Computed values

We ran DFT (r2SCAN) on BaCaPdSi3 [No. 69] and found that its 450 nm reflectance is 37 %, its 550 nm reflectance is 35 %, its 633 nm reflectance is 41 % and its 650 nm reflectance is 42 %.
When Ca2CdH6 [No. 225] is calculated with DFT-PBEsol, the Voigt–Reuss–Hill shear modulus is 33.60 GPa, the modulus of elasticity (Hill average) is 82.05 GPa, the c11 is 89.63 GPa, the c12 is 28.70 GPa and the c44 is 35.87 GPa.
When Mg2PbTe4Zn [No. 6] is calculated with DFT-PBEsol, the electron band mass is 0.43 m_0.
We ran DFT (r2SCAN) on Cu migration by the interstitial mechanism in BeO [P63mc] (wurtzite, charge +1) and found that its migration energy for two-dimensional diffusion in the (0 0 1) plane is 0.41 eV and its upper limit of the migration energy for three-dimensional diffusion is 0.88 eV.
We ran r2SCAN+rVV10 on B5Ca4N5Ni5Sr [No. 85] and found that its surface energy for the energetically favored orientation and termination is 0.87 J/m2 and its Φ (lowest-energy face, lowest-energy termination) is 1.72 eV.
We ran DFT (r2SCAN) on Al3CuSr [No. 107] and found that its reflectance dip wavelength is 480 nm and its reflectance at the dip minimum is 50 %.
We ran DFT (r2SCAN) on SrCuO2(O2) [P-1] and found that its K/μ is 2.40, its vl is 4.60 km/s, its transverse sound velocity is 2.38 km/s, its Debye sound velocity vD is 2.67 km/s, its ΘD is 336 K and its minimum lattice thermal conductivity κ_min is 0.93 W/mK.
When As6NiRh [No. 12] is calculated with DFT (r2SCAN), the g(EF) is 0.39 per eV per atom.
When AgPdInO4 [Imma] is calculated with DFT (r2SCAN), the mh* along a is 0.87 m_0, the c-axis hole effective mass is 2.1 m_0 and the hole eff. mass (b direction) is 17 m_0.
When GaNa3S3(001) surface [No. 14] (S-terminated, with Na beneath) is calculated with DFT (r2SCAN), the computed electronic band gap of the surface is 3.35 eV.
When Ca2PaH8 [Immm] is calculated with DFT (r2SCAN), the local magnetic moment on Pa is 0.70 μB.
When the (112) surface of YPt2B2C [I4/mmm] (ending in B over YPt2C) is calculated with DFT (r2SCAN), the direction-averaged surface stress (tensile positive) is 2.0 N/m.